First-principles data

compound	space group	case	functional	frequency ω at which the normalized cumulative κL reaches 50% [cm^-1]	frequency ω at which the normalized cumulative κL reaches 90% [cm^-1]
ullmannite-type IrSbSe	P213	at 300 K	r2SCAN meta-GGA	58	114